| crystal | symmetry | case | theory | result |
|---|---|---|---|---|
| tetragonal CaAgAu₂Ga | I4̄m2 | - | r²SCAN | calculated band gap 0.0 eV |
| monoclinic Rb₃CePr₂S₆ | C2/m | - | r²SCAN+rVV10 shifted to the HSE06 gap | zero-frequency electronic refractive index 2.00; optical permittivity ε_opt 4.00; refractive index at 589 nm 2.05; static electronic birefringence 0.088; birefringence (λ = 589 nm) 0.102; Abbe number V_d 25 |
| orthorhombic NbVN₂ | Fdd2 | - | GGA-PBEsol | enthalpy of formation -1.3 eV/atom |
| tetragonal Y₂ZnGeN₄ | I4̄ | at the lattice parameters of Sc₂ZnGeN₄ | HSE | calculated minimum direct energy gap 3.885 eV |
| hexagonal BaY₂Zn₆ | P6/mmm | - | r²SCAN | small-sphere absorption in water over the 400–700 nm range 27 μm²/μm³; small-sphere absorption in water over the 700–1350 nm range 5.1 μm²/μm³ |
| rhombohedral Na₂Ni₃Cl₈ | R3̄m | - | r²SCAN+U shifted to the HSE06 gap | zero-frequency electronic refractive index 1.77; optical permittivity ε_opt 3.15; refractive index at 589 nm 1.81; static electronic birefringence 0.030; birefringence (λ = 589 nm) 0.034; Abbe number V_d 34 |
| monoclinic CuMg₂Ta₂O₈ | C2/c | - | r²SCAN | hole effective mass at 2° from the c axis 9.4 m₀; hole effective mass along b 10 m₀ |
| antifluorite Mg₂Si | - | at a temperature of 600 K | r²SCAN | third-order anharmonic force in classically sampled thermal configurations as a percent of the harmonic force 28; percentage of the inverse lifetime of heat-carrying phonons due to four-phonon collisions 17; percent of lattice heat conduction due to interband phonon tunneling 3 |